{"formula": "LuHBrI", "sg": "P3m1", "xc": "LDA", "remark": "doubtful: it includes the strain energy of another functional's geometry", "E − E(P-3m1 order, 10% unlike pairs) [meV/atom]": 0.053}